We ran HSE06 on ZnGaON (space group Pmc21) and found that its HSE06 conduction-band complexity factor is 1, its effective mass m* of electrons along the axis of smallest mass from the HSE06 hybrid functional is 0.21 mₑ, its effective mass m* of electrons along the axis of largest mass from the HSE06 hybrid functional is 0.22 mₑ, its HSE06 minimum direct CB1–CB2 splitting near the CBM is 2.75 eV, its assured N_v*K* for electrons (HSE06) is 1 and its assured HSE06 electron DOS effective mass is 0.21 mₑ. We ran HSE06 on delafossite CuInO2 (space group R-3m) and found that its HSE06 conduction-band complexity factor is 1, its effective mass m* of electrons along the axis of smallest mass from the HSE06 hybrid functional is 0.44 mₑ, its effective mass m* of electrons along the axis of largest mass from the HSE06 hybrid functional is 0.53 mₑ, its assured N_v*K* for electrons (HSE06) is 1, its assured HSE06 electron DOS effective mass is 0.46 mₑ and its minimum direct CB1–CB2 splitting near the CBM (HSE06, up to 5 eV) is 3.69 eV.